Calculated properties

Compound, Space group, Functional, Conventional cell volume (hexagonal axes) [Å³], Number of atoms in the cell
Na2Ba6TaBiO12, R-3, MACE-MPA-0+D3(BJ) (machine-learned potential), 1131, 66